Calculated properties

The neutral point defect V_Ge (site 6 of 7) in Ge₇Si₄C (Cm, #8) (36-atom cell) was studied in DFT (r2SCAN), where its density of states within about 0.4 eV of the Fermi energy equals 0.192 states/eV per atom. K3La2ThS6 (C2/m) was studied in r2SCAN+rVV10, where its width of the hyperbolic frequency range equals 0.00 eV and its mean interband ε″ (800–2500 nm) equals 0.89. Within DFT (r2SCAN), Ag₃Sn (P6̄m2, #187) is found to have an unscreened plasma frequency of 8.57 eV, a √⟨v_F²⟩ of 13.8 ×10⁵ m/s, a ρλ of 9.52 ×10⁻¹⁶ Ω m², a minimum unscreened plasma frequency of 7.79 eV, a largest principal plasma frequency of 8.93 eV and a ρ × λ (best axis) of 8.70 ×10⁻¹⁶ Ω m². Within r2SCAN shifted to the HSE06 gap, CeNpS4 (P4/mmm) is found to have a refractive index extrapolated to infinite wavelength of 3.12, a high-frequency dielectric constant ε∞ of 9.74, a refractive index at 589 nm of 4.41, a birefringence Δn at long wavelengths of 0.010, an optical birefringence at 589 nm of 0.243 and a direct absorption onset at α = 1 μm⁻¹ of 1.80 eV. C₁₆H₂₀NiO₁₀ (P1̄, #2) was studied in r2SCAN+rVV10, where its avg. Bader vol. (Ni) equals 8.8 Å3, its avg. Bader vol. (H) equals 4.4 Å3, its avg. Bader vol. (C) equals 9.2 Å3 and its avg. Bader vol. (O) equals 15.0 Å3. Y₃Mg₃IrCuZn (P6̄, #174) was studied in DFT (r2SCAN), where its Y-4d N(EF) per eV per Y atom equals 1.42, its Ir-5d N(EF) per eV per Ir atom equals 0.34, its Cu-3d N(EF) per eV per Cu atom equals 0.093 and its Zn-3d N(EF) per eV per Zn atom equals 0.011. Within DFT (r2SCAN), GaRuF6 (R-3) (at 600 K) is found to have a phonon thermal conductivity along the a axis of 5.5 W/(m·K), a b-axis lattice thermal conductivity of 5.5 W/(m·K) and a phonon thermal conductivity parallel to c of 7.7 W/(m·K). Within hybrid DFT (HSE06), the point defect Sn_Si in a-Si₂N₂O (remark: this method missed its lab check in oxides; a learned potential made the glass; often inside a band) is found to have a spread (1σ) across sites of the vertical defect level above Ev for charge 0 to -1 of 0.45 eV and a spread (1σ) across sites of the vertical defect level above Ev for charge -1 to -2 of 0.29 eV. BiCu₃Se₄ (Pmn2₁, #31) (at 300 K) was studied in DFT (r2SCAN), where its third-order force as a percentage of the second-order force for classical thermal displacements equals 27, its percentage contribution of four-phonon processes to the scattering of heat-carrying phonons equals 14 and its percentage contribution of tunneling to thermal conductivity equals 10. Within DFT (r2SCAN), Bi6Cr5Se16 (P-1) is found to have an atomic volume of 24.8 Å³/atom. Within DFT (r2SCAN), Tb(CH₃ON)₂(HCO₂)₃ (C2, #5) is found to have an electron effective mass along the b axis of 3.3 m0, an effective electron mass in the c direction of 16 m0 and a conduction-band effective mass along the bc-plane normal of 28 m0. Within DFT (r2SCAN), the ZrPt₃Al₂(101̄0) surface (P6₃/mmc, #194) (PtAl-terminated, with ZrPt beneath) is found to have a workfunction of 4.60 eV. Within r2SCAN+rVV10, La₂HCl₃ (C2/m, #12) is found to have an E(VB) − E(VB−1) in the spin channel of the valence-band maximum of 0.70 eV. Electrons as charge carriers in anhydrite-type NaClO₄ was studied in HSE06 with spin–orbit coupling, where its peak τ-scaled power factor σS²/τ at 300 K equals 3.2 ×10¹⁰ W/(m K² s), its peak τ-scaled power factor σS²/τ at 600 K equals 8.7 ×10¹⁰ W/(m K² s) and its peak τ-scaled power factor σS²/τ at 900 K equals 16 ×10¹⁰ W/(m K² s). Within DFT (r2SCAN), Rb2MoO2F4 (Ama2) is found to have a me* of 18.00 m0. The point defect Liᵢ in LiZn(CO₃)(OH) (Pmn2₁, #31) was studied in r2SCAN with HSE06 band edges (remark: further charges may be stable), where its no. of unpaired electrons for defect charge +1 equals 0.00 and its no. of unpaired electrons for defect charge 0 equals 1. Within DFT (r2SCAN), the neutral point defect Ni_Ir in YScIrNi (F4̄3m, #216) (32-atom cell, from the pure elements) is found to have an energy of formation of 1.36 eV. P-type carriers in ScVO₄ (Cmcm, #63) was studied in HSE06 with spin–orbit coupling, where its absolute Seebeck coefficient S(T = 900 K) at doping level N = 1e+18 cm⁻³ equals 812 μV/K, its absolute Seebeck coefficient S(T = 900 K) at doping level N = 1e+19 cm⁻³ equals 614 μV/K, its absolute Seebeck coefficient S(T = 900 K) at doping level N = 1e+20 cm⁻³ equals 416 μV/K and its absolute Seebeck coefficient S(T = 900 K) at doping level N = 1e+21 cm⁻³ equals 217 μV/K. Ba₂Zr₆BCl₁₇ (I4/m, #87) (at 600 K) was studied in r2SCAN+rVV10, where its third-order force as a percentage of the second-order force for classical thermal displacements equals 24, its percentage contribution of four-phonon processes to the scattering of heat-carrying phonons equals 26 and its percentage contribution of tunneling to thermal conductivity equals 45. RbTlVI₆ (P312, #149) was studied in r2SCAN+U+rVV10, where its atomic volume equals 43.1 Å³/atom. TiCoSi (P6̄2m, #189) (+2.4% uniaxial strain along [11-20]) was studied in PET-MAD-S 1.6 (machine-learned potential) (remark: without LO-TO splitting), where its highest phonon wavenumber at q = 0 (without LO–TO splitting) equals 434 1/cm. YSiTe₃ (R3̄, #148) was studied in hybrid DFT (HSE06), where its computed E_gap equals 1.60 eV. YRu2GeSi (Fmm2) was studied in hybrid DFT (HSE06), where its atomic volume equals 16.9 Å³/atom. Ta4N3 (I4/mmm) was studied in DFT (r2SCAN), where its crystal density equals 15.38 g cm⁻³, its mean nearest-neighbour (NN) spacing equals 2.169 Å, its lattice parameter along the a axis equals 4.387 Å, its lattice constant c equals 8.594 Å and its d_avg (Ta site to first-shell neighbours) equals 2.199 Å. HfCuGe (P4/nmm, #129) was studied in r2SCAN+SOC, where its atomic volume equals 15.8 Å³/atom. SrAu₄Zn₂ (I4/mmm, #139) was studied in DFT (r2SCAN), where its Im ε_inter at ħω = 3 eV equals 6.4 and its Im ε_inter at ħω = 5 eV equals 4.5. CuAuF₅ (P1̄, #2) was studied in DFT (r2SCAN) (remark: without LO-TO splitting), where its highest phonon wavenumber at q = 0 (without LO–TO splitting) equals 595 1/cm. MgNbPt₂ (P4/mmm, #123) was studied in DFT (r2SCAN), where its N(EF) with SOC equals 0.34 per eV per atom and its cohesive energy including spin-orbit coupling equals 5.38 eV per atom. the Ti₃C₂Sb(0001) surface (P6₃/mmc, #194) was studied in DFT (r2SCAN), where its specific surface energy equals 0.91 J/m². HgCd2ZnSb4 (Pc) was studied in Boltzmann equation in r2SCAN, where its off-diagonal share of the lattice thermal conductivity at 300 K from r2SCAN Boltzmann transport equals 29.40 %, its ratio of κL in the most conductive direction to that in the least conductive at 300 K (Boltzmann transport, r²SCAN) equals 1.27, its lattice thermal conductivity along the least conductive direction at 300 K (BTE, r2SCAN) equals 0.40 W/(m·K), its average relative linewidth ⟨Γ/ω⟩ at 300 K from the r2SCAN phonon Boltzmann equation equals 6.53 % and its average lattice thermal conductivity at 300 K from the Boltzmann transport equation with r2SCAN equals 0.47 W/(m·K). Within DFT (r2SCAN), the ZnInON(110) surface (Pmc2₁, #26) (ZnInON-terminated, with ZnInON beneath, from the bulk band edges) is found to have an E_vac − E_VBM of 5.60 eV. Within DFT-PBEsol, Yb₆NbO₁₂ (R3̄, #148) is found to have a compression modulus of 158 GPa.